Computed values

Task: estimate the r²SCAN result for Hf5Bi4 (I4/m, tetragonal).
Answer: unit cell volume 471.8 Å³, number of atoms in the cell 18 and volume per atom 26.21 Å³